{"compound": "Rb₂KInBr₄", "space_group": "P2/m, no. 10", "system": "+2% uniaxial strain parallel to [001]", "method": "WC", "mean atomic volume [Å³/atom]": 38.0}
{"compound": "Fe₆Al₃VSi₂", "space_group": "Cmmm, no. 65", "method": "MACE-MPA-0 (machine-learned potential)", "mean atomic volume [Å³/atom]": 11.2}
{"compound": "Ti₅C₄O", "space_group": "C2/m, no. 12", "method": "r2SCAN", "incompressibility [GPa]": 255}
{"compound": "Ti₄NbIn₅", "space_group": "P4/mmm, no. 123", "method": "r2SCAN", "avg. Bader charge (Ti) [e]": 0.85, "avg. Bader charge (Nb) [e]": 0.44, "avg. Bader charge (In) [e]": -0.76}
{"compound": "VPtSe2Te2", "space_group": "P-3m1", "system": "on the lattice of TaPtSe2Te2", "method": "rVV10", "incompressibility [GPa]": 29}
{"compound": "BaCu₂SnGe", "space_group": "P4/nmm, no. 129", "method": "r2SCAN", "DOS at EF [per eV per atom]": 0.48}
{"compound": "Ca3Mg2Cu2P4", "space_group": "P-3m1", "method": "r2SCAN", "frequency of the strongest IR mode [cm⁻¹]": 210, "integrated IR intensity (strongest peak) [km/mol]": 1628, "sum of IR intensities [km/mol]": 5179, "maximum polar LO phonon wavenumber [cm⁻¹]": 389}
{"compound": "Zr2VN3", "space_group": "Immm", "method": "PBEsol", "magnetic moment [μB/atom]": 0.20}
{"compound": "SrCaSn₂", "space_group": "Pmc2₁, no. 26", "method": "r2SCAN", "E_form [eV/atom]": -0.74}
{"compound": "ScCu₂Al", "space_group": "Fm-3m, no. 225", "method": "r2SCAN", "phonon energy ħω below which 50% of the resistivity ρ(77 K) arises [meV]": 10}
{"compound": "Rb₄BrCl₃", "space_group": "Cmmm, no. 65", "method": "HSE06", "computed band gap [eV]": 5.89}
{"compound": "Sn₃BiTe₄", "space_group": "R-3m, no. 166", "system": "(10-10)-oriented surface, film thickness 4.0 Å", "method": "r2SCAN", "remark": "doubtful: the cells may differ in a second way, such as a distortion that only some of them made, so their differences needn't come from the stated change", "DOS near EF (about ±0.2 eV) [states/eV per atom]": 0.322}
{"compound": "Tl₂Sn₂Si₂O₇", "space_group": "P-3m1, no. 164", "method": "r2SCAN", "Sn 5p orbital occupancy per atom": 1.3, "normalized first moment of the occupied Sn 5p projected density of states about the VBM [eV]": -3.09, "Si 3p orbital occupancy per atom": 0.9, "normalized first moment of the occupied Si 3p projected density of states about the VBM [eV]": -5.31, "O 2p orbital occupancy per atom": 5.1, "normalized first moment of the occupied O 2p projected density of states about the VBM [eV]": -3.60}
{"compound": "Pd12Cu3Al", "space_group": "P4/mmm", "method": "r2SCAN", "mean Pd Bader volume [Å^3]": 15.6, "mean Cu Bader volume [Å^3]": 11.2, "mean Al Bader volume [Å^3]": 6.7}
{"compound": "SrBAsO₅ (strontium boroarsenate)", "space_group": "P3₁21, no. 152", "system": "holes in the valence band", "method": "r2SCAN + spin-orbit coupling", "thermopower S with 1e+18 carriers/cm³ at 900 K [uV/K]": 746, "thermopower S with 1e+19 carriers/cm³ at 900 K [uV/K]": 547, "thermopower S with 1e+20 carriers/cm³ at 900 K [uV/K]": 348, "thermopower S with 1e+21 carriers/cm³ at 900 K [uV/K]": 139}
{"compound": "Hf2ZrVN4", "space_group": "R3m", "method": "r2SCAN", "lattice parameter a [Å]": 3.169, "unit-cell edge length c [Å]": 30.38, "calculated density [g/cc]": 10.47, "mean nearest-neighbour distance [Å]": 2.202, "separation of the closest pair of atoms [Å]": 2.129}
{"compound": "Hf₃Ti", "space_group": "Pmm2, no. 25", "method": "r2SCAN", "Hf 5d partial density of states at the Fermi level per eV per Hf atom": 0.52, "Ti 3d partial density of states at the Fermi level per eV per Ti atom": 0.88}
{"compound": "CoSn₃Te", "space_group": "P2₁, no. 4", "method": "r2SCAN+rVV10", "computed band gap [eV]": 0.00}
{"compound": "epsilon-dititanium nitride", "space_group": "P4₂/mnm, no. 136", "method": "r2SCAN", "nearest-neighbour Ti–N distance [Å]": 2.07}
{"compound": "amorphous Ge₂₂Se₁₃S₆₅", "method": "r2SCAN+rVV10", "remark": "a learned potential made the glass", "mass density (ρ) [g/cc]": 2.73}
{"compound": "CdAs2", "space_group": "Pna21", "method": "r2SCAN+rVV10", "mean Cd Bader volume [Å^3]": 24.8, "mean As Bader volume [Å^3]": 28.2}
{"compound": "KCd2BO3BrCl", "space_group": "R3", "method": "PBEsol", "electron band mass [m_0]": 0.48}
{"compound": "ThP(100)/AlP(110) interface", "method": "r2SCAN+rVV10 with HSE06 band edges", "remark": "this method failed a lab check: a barrier's change between two metals on one substrate", "electron injection barrier [eV]": 0.61, "hole injection barrier [eV]": 1.66}
{"compound": "Bi₂O₂Te(112) on a BaMg₂As₂(10-11) substrate", "method": "r2SCAN+rVV10", "interfacial work of separation [J/m^2]": 0.745, "shortest film–substrate distance [Å]": 1.96, "interface dipole potential [eV]": 0.577}